Computed values

compound, space group, case, method, work of adhesion Wad on Zn(0001) (r2SCAN) [J/m2]
WAlGe, P3212, partner: Zn(0001), r2SCAN, 2.29